First-principles data

compound & space group & system & method & remark & result \\
\hline
CaPbBi2Mn4Al2O16 & Pm & - & r2SCAN+U+rVV10 & the magnetic order is undecided & largest atomic moment 2.62 μB; magnetisation 0.45 T; lead of parallel spins over the best other order -1 meV per magnetic atom \\
Mg$_{2}$B$_{2}$O$_{5}$ & P$\bar{1}$, #2 & O-site N, crystallographic site 2i, (x, y, z) = (0.06, 0.86, 0.3) & r2SCAN with HSE06 band edges & - & transition level above valence band (0/-1) 2.79 eV; transition level below conduction band (0/-1) 4.39 eV \\